Task: estimate the r2SCAN result for trigonal PdCeF<sub>6</sub> (P-31c, #163).
Answer: heat of formation -3.0 eV atom⁻¹

Task: estimate the r2SCAN+rVV10 result for monoclinic C<sub>10</sub>H<sub>12</sub>BrNO<sub>3</sub>S (P2<sub>1</sub>, #4).
Answer: stiffness coefficient c<sub>11</sub> 15.2 GPa, stiffness coefficient c<sub>12</sub> 8.2 GPa, stiffness coefficient c<sub>13</sub> 9.0 GPa, stiffness coefficient c<sub>22</sub> 19.3 GPa, stiffness coefficient c<sub>23</sub> 11.5 GPa and stiffness coefficient c<sub>33</sub> 16.4 GPa